monoclinic C6H6N2O4S [P2_1] was studied in HSE06, where its calculated direct band gap equals 4.17 eV and its calculated band gap including spin-orbit coupling equals 4.17 eV.
Within r2SCAN with HSE06 band edges, antisite Li on the Sm sublattice in trigonal Li3SmSb2 [P-3m1] (remark: further charges may be stable; 4f levels left out) is found to have an ε(0/-1) − Ev of 0.00 eV, an Ec − ε(0/-1) of 0.07 eV, an ε(-1/-2) − Ev of 0.02 eV and an Ec − ε(-1/-2) of 0.06 eV.
Electron self-trapping in luzonite-type InGa3P4 [P-43m] was studied in r2SCAN (remark: no self-trapped carrier was found), where its trapping energy equals 0.00 eV.
Within r2SCAN, rhombohedral K2BaZn3F12 [R-3m] is found to have a μ_Zn of 0.22 μ_B.
Holes in Sn(NH2)2F2 [C2/m] was studied in HSE06 + spin-orbit coupling, where its maximum S²σ/τ at 300 K equals 33 ×10¹⁰ W/(m K² s), its maximum S²σ/τ at 600 K equals 55 ×10¹⁰ W/(m K² s) and its maximum S²σ/τ at 900 K equals 67 ×10¹⁰ W/(m K² s).
Within r2SCAN+rVV10, I41/amd HfSiO4(101) on F-43m GaN(110) is found to have a work of separation (WoS) of 1.70 J/m^2, a shortest interatomic distance across the interface of 2.17 Å and an interface dipole of -1.45 eV.
Within r2SCAN, monoclinic Cu2GaAlSe2S2 [C2] (calculated at 300 K) is found to have a median MFP of heat-carrying phonons of 160 nm, a median speed of heat-carrying phonons of 2.6 km s⁻¹ and a median relaxation time of heat-carrying phonons of 53 ps.
Within r2SCAN, cubic LaAgAuIn [F-43m] (remark: metallic, and in good metals electrons carry most of the heat) is found to have a B/G of 4.38, a longitudinal wave speed cL of 3.21 km s⁻¹, a transverse sound velocity of 1.34 km s⁻¹, a mean sound speed of 1.52 km s⁻¹, a TD of 159 K and an amorphous limit of the lattice thermal conductivity of 0.40 W/m·K.
monoclinic C9H8N3O5SV [P2_1/m] was studied in r2SCAN+rVV10, where its Vzz at the V nucleus equals 5.22 ×10²¹ V/m², its electric field gradient asymmetry η at the vanadium nucleus equals 0.10, its magnitude of CQ(V) equals 6.56 MHz, its highest zero-field quadrupole resonance frequency of the V nuclei equals 1.40 MHz, its Vzz at the S nucleus equals 15.7 ×10²¹ V/m² and its electric field gradient asymmetry η at the sulfur nucleus equals 0.37.
cubic Cu3Ni4ZrO12 [Im-3] was studied in r2SCAN, where its maximum magnetic moment on an individual atom equals 0.93 μ_B, its magnetization equals 0.32 T, its abs(P(EF)) equals 100 % and its lowest energy among non-FM spin configurations, referenced to FM equals 67 meV per magnetic atom.
In2Ga5PSb6 [R3m] (at 0.5 GPa) was studied in optPBE-vdW, where its V/N equals 30.5 A^3/atom.
Within SOGGA, rhombohedral BaPbScNbO6 [R3] (remark: doubtful) is found to have a directionally averaged hole effective mass (harmonic mean) of 2.682 m_e.
Within r2SCAN, beta-TaON [P2_1/c] (calculated at 300 K) is found to have a median MFP of heat-carrying phonons of 70 nm, a median speed of heat-carrying phonons of 3.2 km s⁻¹ and a median relaxation time of heat-carrying phonons of 19 ps.
Within r2SCAN, rhombohedral Zr2Ir3In2 [R-3m] is found to have a ρλ figure of merit along the worst transport axis of 25.2 ×10⁻¹⁶ Ω m².
W2Co3P [P63/mmc] was studied in r2SCAN, where its average QTAIM charge of W equals 0.67 e, its average QTAIM charge of Co equals -0.22 e and its average QTAIM charge of P equals -0.68 e.
Within r2SCAN, an orthorhombic Nb3C2(102) slab [Fddd] is found to have an E_vac − EF of 3.61 eV.